With HSE06 with spin-orbit coupling where it matters, at 300 K, we obtain for Sn₇Ti₃O₂₀ (space group Cmmm, orthorhombic) (carriers: electrons) a conduction-band DOS effective mass from HSE06 of 1.55 m0.